Formula	Symmetry	System	Method	Magnetic-ion character at the poorer band edge in DMFT, set to 0 if gapless or if a wide band determines the gap [%]	Electronic heat capacity coefficient by DMFT [mJ/(mol K²)]	experiment
BeNiB	Pnma, no. 62	double counting: fixed, bands: pbesol, kelvin: 600	PBEsol+DMFT at 600 K with a fixed double counting	0.00	3	-
HfNi2Al5	I4/mmm	-	r2SCAN+DMFT at 600 K with a fixed double counting	0.00	5.20	-
BiCo2O6	P-31m	-	r2SCAN+DMFT at 600 K	0.00	29.25	-
CoSi	P2<sub>1</sub>/c, no. 14	-	PBEsol+DMFT at 600 K with a fixed double counting	0.00	1.6	CoSi (P213): Sommerfeld coefficient = 1.3 mJ/(mol K²)
B1 TiC	-	-	r2SCAN+DMFT at 600 K with a fixed double counting	0.00	0.570	Sommerfeld coefficient = 0.51 mJ/(mol K²) (B1 (NaCl type))
NiMn<sub>5</sub>Ti<sub>4</sub>Si<sub>2</sub>	Amm2, no. 38	double counting: fixed, bands: r2scan, kelvin: 600	r2SCAN+DMFT at 600 K with a fixed double counting	0.00	46	-
Ti<sub>5</sub>Si<sub>2</sub>C<sub>3</sub>	R-3m, no. 166	-	r2SCAN+DMFT at 600 K with a fixed double counting	0.00	6.43	-
TiFeAl	Imma	double counting: fixed, bands: r2scan, kelvin: 600	r2SCAN+DMFT at 600 K with a fixed double counting	0.00	16.2	-
Fe<sub>3</sub>B<sub>5</sub>	P2<sub>1</sub>/m, no. 11	double counting: fixed, bands: pbesol, kelvin: 600	PBEsol+DMFT at 600 K with a fixed double counting	0.00	48.8	-
Al<sub>4</sub>Fe<sub>3</sub>Ge	P4/nmm, no. 129	double counting: fixed, bands: pbesol, kelvin: 600	PBEsol+DMFT at 600 K with a fixed double counting	0.00	9.6	-
Al<sub>8</sub>Fe<sub>4</sub>Ca	I4/mmm, no. 139	-	PBEsol+DMFT at 600 K with a fixed double counting	0.00	131.7	-
Ni5CoS8	F-43m	-	PBEsol+DMFT at 600 K with a fixed double counting	0.00	24.1	-
SnInV<sub>4</sub>Nb<sub>2</sub>	P4/mmm, no. 123	double counting: fixed, bands: pbesol, kelvin: 600	PBEsol+DMFT at 600 K with a fixed double counting	0.00	54.4	-
Ti<sub>4</sub>HfN	C2/c, no. 15	-	PBEsol+DMFT at 600 K with a fixed double counting	0.00	12.6	-
Ti<sub>8</sub>C<sub>3</sub>N<sub>4</sub>	C2/m, no. 12	-	r2SCAN+DMFT at 600 K with a fixed double counting	0.00	9	-
TiP<sub>2</sub>	Pnma, no. 62	-	r2SCAN+DMFT at 600 K with a fixed double counting	0.00	1.2	-